DFT results

## ScNi2Si3 [I4/mmm]
r2SCAN results
molecular-field ordering temperature: 218 K
Curie–Weiss temperature: 218 K
magnon energy bandwidth: 497 meV